Calculated properties

Crystal & Symmetry & Theory & Result \\
\hline
In2Se3Sn & P21/m & SCAN+rVV10 & cell volume 317.5 Å³; number of atoms in the cell 12 \\
LiNaBi2Se4 & P2/m & PET-MAD-S 1.6 (machine-learned potential) & cell volume 205.8 Å³; number of formula units Z 1 \\